R-3m B6O(01-12) on Cmcm Ca3VN3(100) | r2SCAN+rVV10 | work of separation 2.08 J/m² | shortest distance across 1.51 Å | interface dipole 2.81 eV
tetragonal IrO2(110)/rhombohedral HgIn(11-20) interface | r2SCAN+rVV10 | work of separation 2.13 J/m² | shortest distance across 2.13 Å | contact potential 2.04 eV
rhombohedral Sb2Te3(0001)/cubic InP(111)B interface | r2SCAN+rVV10 | work of separation 0.432 J/m² | shortest distance across 3.16 Å | interface dipole -0.450 eV
R-3m CaCN2(11-20) on P-3m1 SnSe2(0001) | r2SCAN+rVV10 | work of separation 0.37 J/m² | shortest distance across 2.99 Å | interface dipole -0.88 eV
cubic SrZrO3(110)/monoclinic BaBiO3(10-1) interface | r2SCAN+rVV10 | work of separation 2.24 J/m² | shortest distance across 2.07 Å | interface dipole -0.10 eV
tetragonal Zr9S2(110)/orthorhombic MoO3(100) interface | r2SCAN+rVV10 (remark: this method failed a lab check: work of separation) | work of separation 5.17 J/m²
Pnma Pt2Ge3(001) on Pm-3m SrTl(110) | r2SCAN+rVV10 | work of separation 1.74 J/m² | shortest distance across 2.80 Å | contact potential 1.51 eV
cubic Mo(111)/rhombohedral CdCl2(0001) interface | r2SCAN+rVV10 (remark: this method failed a lab check: work of separation) | work of separation 0.479 J/m²
I4/mmm TiAl3(001) on P4/mmm TiAlN2(001) [rock salt (100)] | r2SCAN+rVV10 | work of separation 2.82 J/m² | shortest distance across 2.24 Å | contact potential 2.64 eV
F-43m CuI(110) on P-4m2 InGaAs2(112) [zincblende (110)], fit 2 | r2SCAN+rVV10 | work of separation 0.90 J/m² | shortest distance across 2.31 Å | interface dipole -0.06 eV
cubic Bi2Ir2O7(111)/orthorhombic Cu2SnTe3(101) interface | r2SCAN+rVV10 | work of separation 1.33 J/m² | shortest distance across 1.97 Å | contact potential -0.534 eV
tetragonal TiSb2(110)/monoclinic NdNbO4(010) interface | r2SCAN+rVV10 (remark: this method failed a lab check: work of separation) | work of separation 0.95 J/m²
tetragonal Cu2CdSiTe4(103)/orthorhombic CaSc2O4(100) interface | r2SCAN+rVV10 | work of separation 0.641 J/m² | shortest distance across 1.91 Å | interface dipole 1.16 eV
monoclinic MgV2O6(001)/cubic SrTiO3(110) interface | r2SCAN+rVV10 | work of separation 0.957 J/m² | shortest distance across 1.87 Å | interface dipole 0.626 eV
hexagonal SrAs(10-10)/cubic Ge(100) interface | r2SCAN+rVV10 | work of separation 1.62 J/m² | shortest distance across 2.47 Å | interface dipole -1.78 eV
cubic HoRh(111)/rhombohedral Ba3V2O8(0001) interface | r2SCAN+rVV10 (remark: this method failed a lab check: work of separation) | work of separation 0.863 J/m²
tetragonal Sn(100)/hexagonal YCo5(10-10) interface, lattice match 2 | r2SCAN+rVV10 | work of separation 2.60 J/m² | shortest distance across 2.63 Å | contact potential -0.751 eV
P-3m1 TiS2(0001) on R-3m NaYS2(0001) | r2SCAN+rVV10 | work of separation 0.39 J/m² | shortest distance across 2.71 Å | interface dipole 2.41 eV
cubic ZnS(110)/monoclinic Te2O5(001) interface | r2SCAN+rVV10 | work of separation 0.819 J/m² | shortest distance across 1.98 Å | interface dipole 0.531 eV
cubic Ag(111)/orthorhombic Si2CN4(100) interface | r2SCAN+rVV10 (remark: this method failed a lab check: work of separation) | work of separation 0.90 J/m²
tetragonal Zr3GeO8(101)/hexagonal BeO(11-20) interface | r2SCAN+rVV10 | work of separation 1.34 J/m² | shortest distance across 1.59 Å | interface dipole -1.08 eV
hexagonal Co(0001)/rhombohedral CdCl2(0001) interface | r2SCAN+rVV10 (remark: this method failed a lab check: work of separation) | work of separation 0.315 J/m²
cubic HfN(100)/cubic CsCl(110) interface | r2SCAN+rVV10 (remark: this method failed a lab check: work of separation) | work of separation 0.46 J/m²
trigonal Ti3O(10-10)/tetragonal Nb3Si2(110) interface | r2SCAN+rVV10 | work of separation 4.05 J/m² | shortest distance across 2.15 Å | contact potential -1.26 eV